NbCoNiSi2 (I-4m2); r2SCAN+rVV10 (remark: another spin order may be lower); net moment 1.08 μB/formula unit
La3AlGe (Pmc21); r2SCAN; net moment per formula unit 0.01 μB